Simulation summary

Crystal & Space group & Theory & Computed layer band gap [eV] \\
\hline
BaAg₂(CO₃)₂ & P-3, trigonal & HSE06 & 4.37 \\